Simulation summary

Compound; Symmetry; Case; Functional; Remark; Result
pretulite (ScPO4); -; carbon replacing oxygen; r²SCAN with HSE06 band edges; further charges may be stable; "(+4/+2) charge transition level above the VBM 1.81 eV; (+4/+2) charge transition level below the CBM 4.89 eV; (+2/+1) charge transition level above the VBM 1.92 eV; (+2/+1) charge transition level below the CBM 4.77 eV; (+1/0) charge transition level above the VBM 2.57 eV; (+1/0) charge transition level below the CBM 4.12 eV"
tetragonal Na2 Sn1 Te4 Zn1; I-4; -; B3LYP; -; theoretical energy band gap 2.30 eV
rhombohedral Gd1 N1 Si62; R3m; -; DFT-r2SCAN; the magnetic order is undecided; "largest atom-resolved magnetic moment 6.93 μ_B; magnetisation μ0M 0.06 T; energy of the lowest non-ferromagnetic order relative to the ferromagnetic state 0.0 meV per magnetic atom"
cubic Rb2SnI6; -; hole-type charge carriers; HSE06+SOC; -; "thermopower S with 1e+18 carriers/cm³ at 600 K 525 uV/K; thermopower S with 1e+19 carriers/cm³ at 600 K 437 uV/K; thermopower S with 1e+20 carriers/cm³ at 600 K 249 uV/K; thermopower S with 1e+21 carriers/cm³ at 600 K 107 uV/K"
hexagonal C1 Mn1 Zr1; P-62m; -; DFT-r2SCAN; -; "Mn NQCC (absolute value) 6.69 MHz; highest zero-field quadrupole resonance frequency of the Mn nuclei 1.89 MHz"
monoclinic P4 Pd4 Ti2 Zr1; Pm; -; DFT-r2SCAN; -; "number of 3p electrons per phosphorus atom in filled states 3.8; DOS-weighted average of E − EF over occupied P 3p states -4.36 eV"
NdBO3; P-1; -; DFT-r2SCAN; -; "stiffness matrix element C45 -1.8 GPa; stiffness matrix element C46 -8.0 GPa; stiffness matrix element C56 -16.6 GPa"
orthorhombic As1 P1 Sr2 Zn1; Cmc21; hole-type charge carriers; r²SCAN+SOC; -; "thermopower S with 1e+18 carriers/cm³ at 900 K 605 uV/K; thermopower S with 1e+19 carriers/cm³ at 900 K 414 uV/K; thermopower S with 1e+20 carriers/cm³ at 900 K 234 uV/K; thermopower S with 1e+21 carriers/cm³ at 900 K 103 uV/K"
K2AgVCl6; I4/m; -; DFT-HSE06; -; maximum absolute local magnetic moment on V (atomic-sphere integration) 1.75 μ_B
cubic Am1 Fe1 K1 O6 Sr1; F-43m; -; r²SCAN+U; -; theoretical energy band gap 0.41 eV
cubic Au2 Zn1 Zr1; Fm-3m; -; DFT-r2SCAN; -; "unscreened plasma frequency 5.67 eV; root mean square (RMS) electron velocity on the Fermi surface 7.75 ×10⁵ m/s; ρ0λ product 12.3 ×10⁻¹⁶ Ω m²"
cubic C1 Sc6 Si2; Fm-3m; -; DFT-r2SCAN; -; "shortest Sc–C distance 2.18 Å; shortest Sc–Si distance 3.10 Å"
hexagonal Ni12 P7 Pr2; P-6; -; DFT-r2SCAN; -; "L* (CIELAB colour) 73; a* 2; colour coordinate b* 6; C* (CIELAB color) 7"
monoclinic Cl4 Cr1 Li2; C2/c; -; r²SCAN+SOC; -; "magnetic anisotropy constant K 0.39 MJ/m³; MCA energy 0.35 meV per magnetic atom"
tetragonal Br1 Cl5 In2 Mg2; I4/mmm; -; DFT-PBEsol; -; "shear sound speed (polycrystalline) 2.322 km s⁻¹; θD from the mean sound velocity 264.5 K"
HgCd3Te4; P-43m; Cd 3d5/2 core level; DFT-HSE06; -; core-level binding energy referenced to the VBM 402.22 eV